{"formula": "scheelite-type BiAsO4", "xc": "r2SCANh", "unit cell volume (Z = 4) [Å³]": 301.1}
{"formula": "hexagonal Pd2Si", "xc": "DFT (r2SCAN)", "unit cell volume [Å³]": 127.2, "number of atoms in the cell": 9}
{"formula": "HfCu2BeTe4", "sg": "I-4, tetragonal", "xc": "PET-MAD-S 1.6 (machine-learned potential)", "unit cell volume [Å³]": 433.2, "number of atoms in the cell": 16, "volume per atom [Å³]": 27.07}
{"formula": "C2H6N2O", "sg": "P212121, orthorhombic", "xc": "r2SCAN+rVV10", "unit cell volume [Å³]": 368.7, "number of atoms in the cell": 44}
{"formula": "Nb2LiKO6", "sg": "R32, rhombohedral", "xc": "DFT (PBEsol)", "unit cell volume (hexagonal axes) [Å³]": 357.1, "number of formula units Z": 3}
{"formula": "AlLuSc2O6", "sg": "R-3, rhombohedral", "xc": "PET-OMat-S (machine-learned potential)", "unit cell volume (hexagonal axes) [Å³]": 350.8, "number of atoms in the cell": 30}
{"formula": "YLu5O9", "sg": "P31m, trigonal", "xc": "hybrid DFT (HSE06)", "unit cell volume (15 atoms) [Å³]": 193.5}
{"formula": "CsCl-type AgLa", "xc": "optB88-vdW", "unit cell volume [Å³]": 55.22, "number of atoms in the cell": 2}
{"formula": "SnS", "sg": "Imm2, orthorhombic", "xc": "rev-vdW-DF2", "unit cell volume [Å³]": 98.35, "number of formula units Z": 2}
{"formula": "InGa4P2As3", "sg": "Imm2", "xc": "OFR2", "unit cell volume [Å³]": 449.0, "number of atoms in the cell": 20}
{"formula": "Os2Mn2VTa3", "sg": "I4mm, tetragonal", "xc": "MACE-MPA-0 (machine-learned potential)", "unit cell volume [Å³]": 234.6, "number of formula units Z": 2}
{"formula": "PtTiS2Se2", "sg": "P3m1, trigonal", "xc": "rVV10", "unit cell volume [Å³]": 127.3, "number of formula units Z": 1}